Calculated properties

When PdIn₂F₅ (space group #123) (+2% biaxial (001) strain at constant perpendicular cell length) is calculated with r2SCAN, the refractive index at 193 nm is 1.118 and the k (193 nm) is 1.274.
When BaAu₂AlGa (space group #25) ((1+1) SL) is calculated with OFR2, the refractive index at 193 nm is 1.019 and the k (193 nm) is 1.719.